{"formula": "In4TeSe2S", "sg": "P3m1", "xc": "PBE+D3(BJ)", "cell volume V [Å³]": 236.9, "number of atoms in the cell": 8, "volume per atom [Å³]": 29.62}
{"formula": "orthorhombic calcium orthosilicate", "sg": "Fddd, #70", "xc": "r2SCAN", "cell volume V [Å³]": 733.6, "number of atoms in the cell": 56}
{"formula": "In5AlP4Bi2", "sg": "P3m1", "xc": "LDA", "cell volume V (12 atoms) [Å³]": 330.2}
{"formula": "triclinic Br3ClS4Zr2", "sg": "P1, #1", "xc": "LDA", "cell volume V [Å³]": 235.9, "number of formula units Z": 1}
{"formula": "Ca2Mg3H2Si2O8", "sg": "P21/c", "xc": "r2SCAN", "cell volume V [Å³]": 399.5, "number of atoms in the cell": 34}
{"formula": "rhombohedral MgS3Si", "sg": "R-3, #148", "xc": "r2SCAN", "cell volume V (hexagonal axes) [Å³]": 535.0, "number of atoms in the cell": 30}
{"formula": "tetragonal AlRu4Zr5", "sg": "P4/mmm, #123", "xc": "r2SCAN", "cell volume V [Å³]": 177.1, "number of atoms in the cell": 10, "volume per atom [Å³]": 17.71}
{"formula": "PdCu4", "sg": "C2/m", "xc": "SevenNet-l3i5 (machine-learned potential)", "cell volume V [Å³]": 126.2, "number of atoms in the cell": 10}
{"formula": "hexagonal Cu7Zn2", "sg": "P-62m, #189", "xc": "r2SCAN", "cell volume V (9 atoms) [Å³]": 107.5}
{"formula": "HfTiVS6", "sg": "P312", "xc": "vdW-DF-C09", "cell volume V [Å³]": 168.0, "number of formula units Z": 1}
{"formula": "monoclinic Cu2In2S2Se3Zn", "sg": "Cm, #8", "xc": "SevenNet-0 (machine-learned potential)", "cell volume V (Z = 2) [Å³]": 471.7}
{"formula": "tetragonal lutetium hydride oxide", "sg": "P4/nmm, #129", "xc": "vdW-DF-cx", "cell volume V (Z = 2) [Å³]": 75.24}